DFT results

PET-OMAD-S+D3(BJ) (machine-learned potential) predicts that Ga1 Sc1 Se6 Zn3 [#160] (remark: without LO-TO splitting) has a highest phonon wavenumber at q = 0 (without LO–TO splitting) of 299 cm^-1. r2SCAN with HSE06 band edges gives the Nd_{Li} defect in Hf1 Li2 O3 [#15] (reduced coordinates (0, 0.24, 0.25), position 4e) a 300 K emission peak width (FWHM) for capture of a VBM hole by the +1 charge state of 0.66 eV. r2SCAN+rVV10 gives C20H18Cr [P21/c] an average Bader charge of Cr of 1.21 e, an average Bader charge of C of -0.10 e and an average Bader charge of H of 0.05 e. r2SCAN meta-GGA predicts that Al3 As4 In4 P3 [#160] has a hole effective mass (harmonic mean over directions) of 0.216 m_e. r2SCAN meta-GGA gives Co2 Hf8 Pt1 [#12] a Hf 5d PDOS per atom integrated over occupied states of 3.1, a barycentre of the filled part of the Hf 5d band referenced to the Fermi energy of -2.18 eV, a Co 3d PDOS per atom integrated over occupied states of 7.8, a barycentre of the filled part of the Co 3d band referenced to the Fermi energy of -2.24 eV, a Pt 5d PDOS per atom integrated over occupied states of 8.8 and a barycentre of the filled part of the Pt 5d band referenced to the Fermi energy of -4.52 eV. r2SCAN meta-GGA gives Cu1 Se2 Y1 [#12] (at 300 kelvin) a κ_L of 2.5 W/m·K, an isotopically pure κ_ph of 2.5 W/m·K, a κ_L at 100 nm grain size of 1.6 W/m·K, a phononic thermal diffusivity of 1.5 mm²/s, a volumetric heat capacity at constant volume of 1.72 MJ/(m³ K) and a heat-capacity-weighted phonon–phonon linewidth in per cent of frequency of 3.4. r2SCAN+U predicts that the B6 In1 Mn1 O18 Sr6 (1-12) surface [#2] (terminated by O over O, 2 O, B and Sr) has a surface energy of 0.92 J/m^2. r2SCAN+rVV10 gives Br8 In2 K1 Li1 [#119] a band center ε_4p − E_VBM of occupied Br states of -0.95 eV. r2SCAN meta-GGA predicts that Ba1 Li2 Mg1 O8 P2 [#147] (at 300 kelvin) has a size of cubic forces relative to harmonic forces in per cent for classical thermal motion of 14, a percent of heat-carrying phonon scattering due to four-phonon processes of 10 and a percentage of lattice thermal conductivity from wave-like tunnelling of 13. r2SCAN+rVV10 gives Al1 Ge1 P1 Sr2 [#11] (at 600 kelvin) a phonon frequency below which 50% of the heat is carried for a grain size of 100 nm of 57 cm^-1 and a phonon frequency below which 90% of the heat is carried for a grain size of 100 nm of 123 cm^-1. r2SCAN+rVV10 predicts that Ba5Sb2OS [P4/mmm] has an electron effective mass of 0.30 m_e. r2SCAN meta-GGA predicts that Cu2 Ni1 Zn1 [#12] has a magnitude of C_Q(Cu) of 2.25 MHz, a highest Cu NQR frequency of 1.14 MHz, an electric field gradient (EFG) V_zz at zinc nuclei of -3.09 ×10²¹ V/m², a zinc electric field gradient (EFG) asymmetry parameter of 0.28, a magnitude of C_Q(Zn) of 9.13 MHz and a highest Zn NQR frequency of 2.70 MHz. r2SCAN with HSE06 band edges gives interstitial H in CaGe2O5 [Pbam] an E(1+/1−) - E_VBM of 4.01 eV and an E_CBM - E(1+/1−) of 0.87 eV. r2SCAN meta-GGA predicts that Al3 Co4 Ni1 [#71] has a density of 6.743 g/cm^3, an average nearest-neighbor distance of 2.447 Å, a unit-cell edge length a of 2.880 Å, a length of lattice vector b of 3.984 Å, a cell length c of 16.11 Å and an average of the 12 shortest interatomic distances from the Al site of 2.591 Å. r2SCAN+rVV10 with HSE06 band edges gives tetragonal AgInSe2(110)/cubic BAs(110) a ΔE_v (film relative to the substrate) of -0.56 eV and a ΔE_c (film relative to the substrate) of -1.43 eV. r2SCAN meta-GGA predicts that Au2 U1 [#191] has a calculated bandgap of 0.00 eV.